Calculated properties

We ran r2SCAN+U on the nickel gallium oxide Ni2GaO4 (Fd-3m, No. 227) and found that its saturation magnetisation μ_0M_s is 0.50 T and its P(E_F) is 100 %. We ran HSE06 on the rhenium telluride ReTe2 (P63/mmc, No. 194) and found that its calculated band gap is 0.0 eV. When NaLiCeS3 (P21/m) is calculated with r2SCAN shifted to the HSE06 gap, the n (λ = 589 nm, E at 35° to a) is 2.57, the refractive index along the b axis at 589 nm is 2.90 and the refractive index (589 nm, 37° from c) is 2.94. We ran r2SCAN+rVV10 on Eu4OCl6 (P63mc, No. 186) and found that its distance to the convex hull is 0.0 meV per atom, its cohesive energy (E_coh) is 4.77 eV atom⁻¹ and its volumetric mass density is 5.20 g/cc. When the potassium copper carbide KCuC2 (P4/mmm, No. 123) is calculated with HISS+SOC, the lowest zone-centre optic mode frequency (negative when imaginary) is 67.54 cm-1. When the barium phosphide Ba11P10 (Immm, No. 71) is calculated with r2SCAN+rVV10, the electron density-of-states effective mass is 2.2 m0, the effective density of states in the conduction band at room temperature is 8e+19 per cm³, the spacing of the two lowest CBs is 0.41 eV, the effective mass of holes is 2.9 m0, the valence band DOS mass is 4.8 m0 and the effective density of states in the valence band at room temperature is 2.6e+20 per cm³. When Ce6NbO12 (R-3) is calculated with r2SCAN+U, the magnetic moment on the cerium atom is 0.78 Bohr magnetons. We ran r²SCAN on xenotime-type ScAsO4 and found that its rms vibrational amplitude of scandium in the c direction at 298 K is 0.064 angstrom, its root-mean-square displacement of scandium perpendicular to the c axis at 298 K is 0.067 angstrom, its rms vibrational amplitude of arsenic in the c direction at 298 K is 0.050 angstrom, its root-mean-square displacement of arsenic perpendicular to the c axis at 298 K is 0.062 angstrom, its rms vibrational amplitude of oxygen in the c direction at 298 K is 0.074 angstrom and its root-mean-square displacement of oxygen perpendicular to the c axis at 298 K is 0.091 angstrom. We ran r²SCAN on the lanthanum platinum oxide La4Pt2O (I4/mmm, No. 139) and found that its average QTAIM atomic volume of La is 23.5 Å^3, its average QTAIM atomic volume of Pt is 37.3 Å^3 and its average QTAIM atomic volume of O is 12.7 Å^3. We ran r2SCAN+rVV10 with HSE06 band edges on O_Se in AgAuTeSe3 (P21/m, No. 11) (site 4f at 0.06 0.01 0.29, in the growth that favours it most) and found that its defect formation enthalpy with the Fermi energy at midgap is 1.68 eV. When NaBaAsS3 (P21/c) is calculated with HSE06, the calculated min. direct gap is 2.68 eV and the calculated SOC-corrected band gap is 2.68 eV. We ran r2SCAN+rVV10 on tetragonal YSi2(001) grown on RbCl(100) (remark: this method failed a lab check: work of separation) and found that its work of separation per unit area is 0.28 J m⁻². When the L12 DyAl3(111) surface (9.7 Å film) is calculated with r²SCAN, the electronic density of states near the Fermi level (within about 0.2 eV) is 1.355 states/eV per atom, the electron spin polarization in an energy window around E_F is -65.00 % and the max. atomic spin moment m_s is 4.813 Bohr magnetons. When Ta4AlC3(0001) grown on GaP(110) is calculated with r2SCAN+rVV10, the minimum distance across the interface d_min is 2.51 angstrom and the interface dipole potential is 0.576 eV. When NaCuPO4 (P212121) (at 300 K) is calculated with r²SCAN, the median mean free path (MFP) of heat-conducting phonons is 11 nm, the median group velocity of heat-carrying phonons is 2.6 km s⁻¹ and the τ_median of heat-conducting phonons is 3.4 ps. When C49 HfSi2 (Cmcm, No. 63) (at 16 GPa) is calculated with HSE06 (remark: without LO-TO splitting), the highest optical phonon frequency at Γ is 501 cm-1. We ran r²SCAN on the hafnium rhodium gallium boride Hf2Rh5GaB2 (P4/mbm, No. 127) and found that its optical dielectric constant (real part, 633 nm) is 5.8 and its ε_2 at 633 nm is 20. We ran r²SCAN on Zr3Pd2Al7 intermetallic (R-3m, No. 166) and found that its electric field gradient V_zz at Pd is 1.29 ×10²¹ V/m², its asymmetry parameter of the electric field gradient at Pd is 0.00, its magnitude of e²qQ/h at the Pd site is 20.6 MHz and its frequency of the uppermost Pd NQR line is 6.18 MHz. We ran PBEsol on ZrTaAg8 intermetallic (Cmmm, No. 65) and found that its E_form is 0.1 eV atom⁻¹. When S_Te (6-fold site) in potassium telluride K2Te3 (Pnma, No. 62) (1 in 24) is calculated with r²SCAN, the unit cell dimension a is 16.14 angstrom, the lattice parameter b is 10.15 angstrom, the lattice parameter c is 4.698 angstrom, the mean dopant–neighbour distance over the 2 closest atoms is 2.494 angstrom and the atomic volume change ΔΩ/Ω_0 is -0.936 %. We ran r2SCAN+rVV10 on Ba8Bi3PI4 (R-3m, No. 166) and found that its average QTAIM atomic volume of Ba is 31.5 Å^3, its average QTAIM atomic volume of Bi is 60.9 Å^3, its average QTAIM atomic volume of P is 48.2 Å^3 and its average QTAIM atomic volume of I is 57.8 Å^3. We ran r²SCAN on ZrCu9 intermetallic (C2/m, No. 12) and found that its mean Bader effective charge Q_B of Zr is 1.54 e and its mean Bader effective charge Q_B of Cu is -0.17 e. We ran PET-OMAD-S (machine-learned potential) on Mg3Cu2Sn (P4/mmm) and found that its elastic constant C44 is 17.07 GPa, its ν_VRH is 0.344, its v_L (polycrystal) is 4.157 km s⁻¹, its polycrystalline shear wave velocity is 2.028 km s⁻¹ and its θ_D from the mean sound velocity is 259.9 K. We ran vdW-DF2 on Al3NP2 (Imm2, No. 44) and found that its atomic volume is 17 Å3/atom. When the (10-1) surface of Eu3NbO6 (P21/c) (ending in O over O and O) is calculated with r²SCAN, the O surface-atom displacement along the outward normal, referenced to the slab center is -0.32 angstrom. We ran r²SCAN on the thorium ruthenium silicide ThRuSi3 (I4mm, No. 107) and found that its electrical resistivity at 300 K is 28 μΩ-cm. We ran r²SCAN on Sr3GeO (Pm-3m, No. 221) (on the lattice of Ca3GeO) and found that its nearest-neighbor distance averaged over all atoms is 2.547 angstrom and its mean bond length between the Sr site and its 2 nearest neighbours is 2.352 angstrom. We ran r2SCAN+rVV10 on Pd2B(110) grown on CuRhO2(10-14) and found that its minimum distance across the interface d_min is 1.34 angstrom. When Fe3Co2Ni (P-3m1) is calculated with r2SCAN+rVV10, the volumetric mass density is 8.40 g/cc, the signed distance to the hull of all other phases (positive above) is 69 meV per atom, the cohesive energy (E_coh) is 5.06 eV atom⁻¹ and the density of states at the Fermi level is 1.44 per eV per atom. We ran r²SCAN on Rh3PdIn4 (R-3m) and found that its In 5p PDOS per atom integrated over occupied states is 2.0 and its normalized first moment of the occupied In 5p projected density of states about E_F is -4.14 eV. When Na2YbGeO4 (I-42m) (at 600 K) is calculated with r²SCAN, the cubic force at classical thermal amplitudes (% of harmonic) is 28, the percent of heat-carrying phonon scattering due to four-phonon processes is 11 and the coherence contribution to lattice thermal conductivity in percent is 9. We ran AM05 on the ruthenium palladium silicide RuPdSi (P4/nmm, No. 129) and found that its R(589 nm) is 43.84 %, its n at 589 nm is 3.181, its 589 nm extinction coefficient is 2.275, its n at 193 nm is 1.475 and its 193 nm extinction coefficient is 1.683.